[B1WC] NaAlS2 (No. 166) (remark: without LO-TO splitting): highest Γ-point phonon frequency = 449 1/cm
[DFT (r2SCAN)] ScNi5Sb (No. 123): mean atomic volume = 13.8 A^3/atom
[r²SCAN + spin-orbit coupling] LiYbAlF6 (No. 163) (remark: The undoped crystal's own electrons and holes change the coefficient by 10 μV/K or more up to 10²¹ per cm³ at 300 K, up to 10²¹ at 600 K and up to 10²¹ at 900 K, and the second set's often at heavier doping and lower temperature too. Those values, of which some even have their sign reversed, hang on the overlap, and on giving electrons and holes the same relaxation time. r2SCAN can close a real gap; The holes are so heavy that they may hop rather than move in bands, which the calculation assumes): thermopower S (undoped, T = 300 K) = -37 uV/K, thermopower S (undoped, T = 600 K) = -51 uV/K, thermopower S (undoped, T = 900 K) = -60 uV/K
[DFT (r2SCAN)] EuIr3Ge7 (No. 167), Mössbauer hyperfine parameters of 151Eu: isomer shift (IS) at the Eu site relative to EuF3 = -7.5 mm/s, e²qQ for Eu = 4.66 mm/s, electric field gradient (EFG) Vzz at europium nuclei = 3.71 ×10²¹ V/m², asymmetry parameter η of the Eu EFG tensor = 0.00
[r²SCAN+rVV10] Tl3InPu2Te6 (No. 12): 6d orbital population per Pu atom (occupied states) = 2.0, 5f orbital population per Pu atom (occupied states) = 5.4, plutonium 5f band centre (filled states only, valence band top at zero) = -0.87 eV, 5s orbital population per Te atom (occupied states) = 1.7, tellurium 5s band centre (filled states only, valence band top at zero) = -10.74 eV, 5p orbital population per Te atom (occupied states) = 4.3
[DFT (r2SCAN)] cubic BaTiO3 (Pm-3m): elastic constant C11 = 315 GPa, elastic constant C12 = 114 GPa, elastic constant C44 = 133 GPa [expt.: C11 214 GPa (cubic), C12 140 GPa (cubic), C44 119 GPa (cubic)]
[r²SCAN+U+rVV10 shifted to the HSE06 gap] NiZrBr6 (P-31m): ordinary refractive index at 589 nm = 2.10, refractive index n in the crystallographic c direction at λ = 589 nm = 2.25
[HSE06 + spin-orbit coupling] Ag2MgP2S6 (No. 15), negative charge carriers (e⁻): maximum PF/τ at 300 K = 6.7 ×10¹⁰ W/(m K² s), maximum PF/τ at 600 K = 16 ×10¹⁰ W/(m K² s), maximum PF/τ at 900 K = 26 ×10¹⁰ W/(m K² s)
[DFT (r2SCAN)] BaIr3O6 (No. 12): shear modulus = 48 GPa, tensile modulus = 126 GPa
[hybrid DFT (HSE06)] In2(C2O4)3·6H2O (P21/c): computed Eg^dir = 5.52 eV, computed Eg (with SOC) = 5.49 eV
[DFT (r2SCAN)] Ca2Pt7InAs3 (No. 119), (116) face: work function = 4.51 eV
[BEEF-vdW] dinickel germanide (No. 194), substitutional tantalum on the germanium site (Ta(Ge)), 1 in 12: density of states within about 0.4 eV of the Fermi energy = 0.596 states/eV per atom
[SevenNet-l3i5 (machine-learned potential)] Co7SnAl4 (No. 164): mean atomic volume = 12.5 A^3/atom
[DFT (r2SCAN)] Pt4Co4Ge (No. 139): density of states within about 0.2 eV of the Fermi energy = 0.764 states/eV per atom, spin polarisation of the electronic states near the Fermi level = -58.55 %, GH = 79.44 GPa, isotropic Young's modulus in the Voigt–Reuss–Hill (VRH) scheme = 211.0 GPa, second-order elastic constant C11 = 276.2 GPa, second-order elastic constant C12 = 135.3 GPa
[GW (G₀W₀@HSE06)] GaBP2 (P3m1): computed widest band gap in the vicinity of the Fermi level = 1.143 eV, computed HOMO-LUMO energy gap ΔEHL = 1.143 eV
[r²SCAN shifted to the HSE06 gap] Na3Sc2InO6 (C2/m): refractive index at 589 nm normal to the ab plane = 1.82, nb(589 nm) = 1.92, RI at 589 nm (along a) = 1.92
[DFT (r2SCAN)] SrCuAs2 (No. 63): volume-normalized absorption cross section of a small nanosphere in water (400–700 nm) = 22 μm²/μm³, volume-normalized absorption cross section of a small nanosphere in water (700–1350 nm) = 5.8 μm²/μm³
[r²SCAN+rVV10] MoO2(100) (P42/mnm)/Bi2Ru2O7(111) (Fd-3m) interface: work of separation = 1.61 J/m^2, shortest distance across the interface = 1.79 angstrom
[r²SCAN+rVV10] La3AuN (No. 46): 2p orbital population per N atom (occupied states) = 3.9, N 2p-band center vs. EF (occupied states) = -3.04 eV
[r²SCAN+rVV10] SrO(110) (rock salt type)/Ru(0001) interface: vertical distance across the interface = 2.31 angstrom
[r²SCAN with HSE06 band edges] Cu2InAlSe4 (I-42m), Nd on In's site, in the growth that favours it most: E_form at the VBM (q = 0) = 1.04 eV
[hybrid DFT (HSE06)] wurtzite aluminium nitride (No. 186), substitutional sodium on the aluminum site (Na(Al)): spectral width of the emission at T = 300 K (e⁻ capture, initial q = -1) = 0.62 eV
[DFT (r2SCAN)] Ag2CdZrS4 (No. 121), -0.5% biaxial strain in the (100) plane (remark: without LO-TO splitting): highest Γ-point phonon frequency = 362 1/cm
[r²SCAN+rVV10] Na3Ca3AlSb4 (No. 186): minimum aluminum–antimony bond distance d_min = 2.65 angstrom, minimum sodium–antimony bond distance d_min = 3.00 angstrom, minimum calcium–antimony bond distance d_min = 3.23 angstrom
[WC] Ga2AlN2P (No. 44): GH = 76.87 GPa, isotropic Young's modulus in the Voigt–Reuss–Hill (VRH) scheme = 194.0 GPa, ν_VRH = 0.262, empirical Vickers hardness estimate = 11.61 GPa, longitudinal sound velocity vl (polycrystalline) = 7.288 km s⁻¹, S-wave velocity of the polycrystalline material = 4.141 km s⁻¹
[DFT (r2SCAN)] ScMg2Zr4 (No. 65): ωp = 3.03 eV, root mean square (RMS) electron velocity on the Fermi surface = 3.29 ×10⁵ m/s, ρ·λ = 19.3 ×10⁻¹⁶ Ω m², lowest free-carrier plasma energy = 2.19 eV, maximum plasma energy ħω_p = 3.43 eV, ρ0λ along the best axis = 14.9 ×10⁻¹⁶ Ω m²
[DFT (r2SCAN)] Sc6BiAs2P3 (No. 12): electric field gradient (EFG) Vzz at bismuth nuclei = 14.6 ×10²¹ V/m², asymmetry parameter η of the Bi EFG tensor = 0.47, absolute value of the nuclear quadrupole coupling constant of bismuth = 149 MHz, frequency of the uppermost Bi NQR line = 24.3 MHz
[r²SCAN+rVV10 with HSE06 band edges] R-3 ZnGeO3(0001) on I4/mmm Sr4P2O(101): VBO (ZnGeO3 relative to Sr4P2O) = -2.78 eV, CBO (ZnGeO3 relative to Sr4P2O) = -0.225 eV
[hybrid DFT (HSE06)] Ag2NiCl4 (No. 65): mean atomic volume = 23.6 A^3/atom
[DFT (r2SCAN)] AgAuZn3 (No. 62): real part of the dielectric function at 633 nm = -22, dielectric loss factor ε″ at 633 nm wavelength = 18
[r²SCAN shifted to the HSE06 gap] CsNa2SbO4 (No. 121): refractive index in the long-wavelength limit = 1.68, ε∞ = 2.84, 589 nm refractive index = 1.71, Δn(λ → ∞) = 0.010, birefringence at 589 nm = 0.011, Vd = 32
[r²SCAN+rVV10 with HSE06 band edges] B1 barium monosulfide, lithium in an interstitial position (Li(i)), in the growth that favours it most: E_form at the VBM (q = +1) = -2.24 eV, E_form at the VBM (q = 0) = 0.84 eV